Formula, Space group, Case, Method, Result
monoclinic Rb₂KScF₆, "P2₁/c, no. 14", -, DFT-r2SCAN, incompressibility 38 GPa
B2 ScMg, "Pm-3m, no. 221", (110) face, DFT-r2SCAN, WF 3.86 eV
TiCr2Ir3, P4/mmm, -, DFT-r2SCAN, ΔHf -0.48 eV per atom
tetragonal ordered KNa₀.₅Li₀.₅S, "P-4m2, no. 115", -, PET-OMat-S (machine-learned potential), lowest q = 0 optical phonon frequency ν_opt (minus sign if imaginary) 87.80 1/cm